Computed values

hybrid DFT (HSE06) predicts that P on Te's site in zinc-blende CdTe in F-43m (remark: shallow levels aren't counted) has a most negative thermodynamically stable charge state of -1 e.